- NaEuAsS4 (space group Ama2): DFT (r2SCAN) theoretical band gap 0.20 eV
- fergusonite LaNbO4 (space group C2/c), Ce on La's site, in the growth that favours it most: r2SCAN with HSE06 band edges formation energy with Fermi level in mid gap -0.07 eV
- CoSbTe (space group P213): DFT (r2SCAN) volume 20.3 Å³/atom
- ordered Cd0.5Zn0.5Se (space group P-4m2), selenium vacancy: DD-RSH-CAM (remark: further charges may be stable) transition level above valence band (+2/0) 1.30 eV, transition level below conduction band (+2/0) 1.08 eV